Within r²SCAN+rVV10, GaBi (No. 129) is found to have a plasma frequency ωp of 3.76 eV, a Fermi-surface rms average of vF of 7.04 ×10⁵ m/s, a product of resistivity and mean free path of 26.3 ×10⁻¹⁶ Ω m², a smallest intraband plasma frequency of 3.12 eV, a largest principal plasma frequency of 4.05 eV and a ρ0λ along the best axis of 23.5 ×10⁻¹⁶ Ω m².
Within r²SCAN, Sc4AsTe2Se (No. 10) is found to have a plasma frequency ωp of 3.18 eV, a Fermi-surface rms average of vF of 4.30 ×10⁵ m/s, a product of resistivity and mean free path of 22.2 ×10⁻¹⁶ Ω m², a smallest intraband plasma frequency of 2.26 eV, a largest principal plasma frequency of 3.65 eV and a ρ0λ along the best axis of 17.3 ×10⁻¹⁶ Ω m².
Sc3VNi12 (No. 123) was studied in r²SCAN, where its plasma frequency ωp equals 2.60 eV, its Fermi-surface rms average of vF equals 2.62 ×10⁵ m/s, its product of resistivity and mean free path equals 25.7 ×10⁻¹⁶ Ω m², its smallest intraband plasma frequency equals 2.07 eV, its largest principal plasma frequency equals 2.83 eV and its ρ0λ along the best axis equals 21.8 ×10⁻¹⁶ Ω m².
ZrTa2Mn9 (No. 166) was studied in r²SCAN, where its plasma frequency ωp equals 1.17 eV, its Fermi-surface rms average of vF equals 1.15 ×10⁵ m/s, its product of resistivity and mean free path equals 44.8 ×10⁻¹⁶ Ω m², its smallest intraband plasma frequency equals 1.05 eV, its largest principal plasma frequency equals 1.23 eV and its ρ0λ along the best axis equals 41.3 ×10⁻¹⁶ Ω m².
ScPd2Au8 (C2/m) was studied in r²SCAN, where its plasma frequency ωp equals 4.42 eV, its Fermi-surface rms average of vF equals 5.71 ×10⁵ m/s, its product of resistivity and mean free path equals 15.3 ×10⁻¹⁶ Ω m², its smallest intraband plasma frequency equals 4.08 eV, its largest principal plasma frequency equals 4.66 eV and its ρ0λ along the best axis equals 13.5 ×10⁻¹⁶ Ω m².
Mg8AuZn2 (C2/m) was studied in r²SCAN, where its plasma frequency ωp equals 6.06 eV, its Fermi-surface rms average of vF equals 9.60 ×10⁵ m/s, its product of resistivity and mean free path equals 13.4 ×10⁻¹⁶ Ω m², its smallest intraband plasma frequency equals 5.83 eV, its largest principal plasma frequency equals 6.38 eV and its ρ0λ along the best axis equals 12.3 ×10⁻¹⁶ Ω m².
La2Ni2In3 (No. 12) was studied in r²SCAN, where its plasma frequency ωp equals 3.40 eV, its Fermi-surface rms average of vF equals 3.81 ×10⁵ m/s, its product of resistivity and mean free path equals 17.1 ×10⁻¹⁶ Ω m², its smallest intraband plasma frequency equals 3.14 eV, its largest principal plasma frequency equals 3.78 eV and its ρ0λ along the best axis equals 13.6 ×10⁻¹⁶ Ω m².
Within r²SCAN, HfTiMn (No. 74) is found to have a plasma frequency ωp of 2.38 eV, a Fermi-surface rms average of vF of 1.90 ×10⁵ m/s, a product of resistivity and mean free path of 19.9 ×10⁻¹⁶ Ω m², a smallest intraband plasma frequency of 2.13 eV, a largest principal plasma frequency of 2.72 eV and a ρ0λ along the best axis of 16.6 ×10⁻¹⁶ Ω m².